titanium disulfide (0001) (P-3m1) covered by RbPrSe2 (0001) (R-3m)
functional: r2SCAN+rVV10
work of separation: 0.39 J/m²
shortest distance across: 3.26 Å
interface dipole: -3.57 eV

lanthanum oxide (0001) covered by osmium (0001)
functional: r2SCAN+rVV10
remark: this method failed a lab check: a work of adhesion's change between two substrates
work of separation: 1.25 J/m²
work of adhesion (at most twice the metal's surface energy): 1.25 J/m²
contact angle: 131 degrees

PrPt2 (110) (Fd-3m) covered by MnIr (112) (P4/mmm)
functional: r2SCAN+rVV10
work of separation: 4.17 J/m²
shortest distance across: 2.64 Å
contact potential: 0.753 eV

Sr3GaN3 (0001) (P6_3/m) covered by silver (111) (Fm-3m)
functional: r2SCAN+rVV10
remark: this method failed a lab check: work of separation
work of separation: 1.12 J/m²

R-3c LaCuO3(01-12) on P42/mbc PdSe(001)
functional: r2SCAN+rVV10
remark: this method failed a lab check: work of separation
work of separation: 1.21 J/m²

cesium hexachloroplumbate(IV) (110) (Fm-3m) covered by K2Pt (110) (Fm-3m)
functional: r2SCAN+rVV10
work of separation: 1.44 J/m²
shortest distance across: 2.25 Å
interface dipole: -2.42 eV

P63/mmc Ti(10-10) on R-3m CuAlO2(01-12)
functional: r2SCAN+rVV10
remark: this method failed a lab check: work of separation
work of separation: 2.44 J/m²

Pm-3m RuAl(100) on F-43m ZnSe(110)
functional: r2SCAN+rVV10
remark: this method failed a lab check: work of separation
work of separation: 2.64 J/m²

germanium telluride (111) (Fm-3m) covered by YPt2 (110) (Fd-3m), coincidence cell 2
functional: r2SCAN+rVV10
remark: this method failed a lab check: work of separation
work of separation: 2.01 J/m²

TlErS2 (0001) (R-3m) covered by platinum (110) (Fm-3m)
functional: r2SCAN+rVV10
remark: this method failed a lab check: work of separation
work of separation: 1.12 J/m²

Ag2SiS3 (001) (P2_1/c) covered by sodium fluoride (100) (Fm-3m)
functional: r2SCAN+rVV10
work of separation: 0.318 J/m²
shortest distance across: 2.42 Å
interface dipole: -0.655 eV

Gd3BiO3 (100) (C2/m) covered by Ga2AsP (001) (P-4m2) [zincblende (100)]
functional: r2SCAN+rVV10
work of separation: 1.07 J/m²
shortest distance across: 1.92 Å
interface dipole: 1.42 eV